Crystal; Symmetry; Functional; Isochoric heat capacity (50 K) [J/(mol K)]; Isochoric heat capacity (100 K) [J/(mol K)]; Isochoric heat capacity (200 K) [J/(mol K)]; Isochoric heat capacity (298 K) [J/(mol K)]; Isochoric heat capacity (600 K) [J/(mol K)]; Isochoric heat capacity (1000 K) [J/(mol K)]
Sr2AlO4; I4/mmm; r2SCAN meta-GGA; 21.0; 63.0; 118.3; 143.5; 165.9; 171.5
Mg3TeO6; R3; r2SCAN meta-GGA; 11; 51; 132; 179; 228; 241
SrGaPO; P6_3mc; r2SCAN meta-GGA; 20.4; 46.4; 75.2; 86.4; 96.0; 98.4
Ca2CuRuO6; P2_1/c; r2SCAN meta-GGA; 22; 78; 160; 199; 235; 244
MnPd4; I4/m; r2SCAN meta-GGA; 40.0; 87.5; 113.5; 119.5; 123.5; 124.0
FeTa2S6; Cm; r²SCAN+rVV10; 31.5; 86.4; 163.8; 192.6; 216.0; 221.4
anti-NiAs-type rhodium monoboride (RhB); -; r2SCAN meta-GGA; 5.2; 16.6; 31.8; 39.6; 46.8; 48.8
Y(CH3ON)2(HCO2)3; C2; r2SCAN meta-GGA; 72; 168; 250; 300; 418; 503
Ni2SbTe2; P6_3/mmc; r²SCAN+rVV10; 43.0; 86.5; 112.5; 119.0; 123.5; 124.0
Fe3AlSi2; P4/mmm; r2SCAN meta-GGA; 7.2; 43.2; 102.0; 124.8; 142.8; 147.0
Zr2Ti2C3; C2/m; r2SCAN meta-GGA; 9.8; 44.8; 100.8; 131.6; 161.7; 169.4
CoMoO3(SeO3)·H2O; P-1; r²SCAN+U; 34; 86; 158; 199; 252; 272